First-principles data

According to r2SCAN+rVV10, InBiS2 [I-42d] has a volume of the conventional unit cell of 969.0 Å³ and a number of atoms in the cell of 32. According to PET-OMat-S (machine-learned potential), Zn7MgHg2Se2Te8 [Cm] has a unit cell volume of 1203 Å³ and a number of formula units Z of 2. At the HSE level, ZrBaN2O8 [P-3m1] shows a unit cell volume (12 atoms) of 161.6 Å³. According to GGA-PBE, PdPtTi6 [P4/mmm] has a cell volume V (Z = 1) of 129.4 Å³.